Simulation summary

[PBEsol] Zr2Ti2PdPt3Si4 (space group Fmm2): calculated band gap = 0.98 eV